First-principles data

compound	symmetry	system	theory	remark	energy of defect formation with the Fermi level at the gap centre [eV]
ZnAl₁₀O₁₆	#160	zinc-on-aluminum antisite (Zn_Al), lattice site 3a (0 0 0.62), growth environment most favourable for its incorporation	r2SCAN with HSE06 band edges	further charges may be stable	-0.85